F2HLi [No. 166], (10-10) facet, 5.2 Å slab; DFT (PBEsol); surface energy 0.45 J/m2